Simulation summary

Cs₃AgAuCl₂Br₃ [No. 107] by GGA-PBEsol -> cell volume (Z = 2) 711.3 Å³
YPt₄Ag [No. 216] by PBEsol+U -> cell volume 416.4 Å³, number of atoms in the cell 24
CaIn2 [Fd-3m] by r²SCAN -> cell volume (24 atoms) 647.6 Å³
IrO₂ [No. 136] by MACE-MPA-0 (machine-learned potential) -> cell volume 66.66 Å³, number of formula units Z 2
In2AlGaP3As [Pmm2] by GGA-PBE -> cell volume 193.5 Å³, number of atoms in the cell 8
Cu₃Sn [No. 194] by PET-OMat-S (machine-learned potential) -> cell volume (8 atoms) 116.0 Å³
MnGaSi [I4/mmm] by HSE -> cell volume 157.5 Å³, number of formula units Z 4
Th₄AsP₃ [No. 229] by GGA-PBEsol -> cell volume 352.7 Å³, number of formula units Z 2, volume per atom 22.04 Å³
RuPdSi [No. 216] by r2SCAN+rVV10 -> cell volume 176.1 Å³, number of atoms in the cell 12
Th2NAsO [P3m1] by DFT-LDA -> cell volume 95.68 Å³, number of formula units Z 1
Pd [No. 166] by HSE -> cell volume (hexagonal axes) 134.6 Å³, number of atoms in the cell 9
W2CoPt2Si4 [P3m1] by SevenNet-l3i5 (machine-learned potential) -> cell volume (Z = 1) 142.8 Å³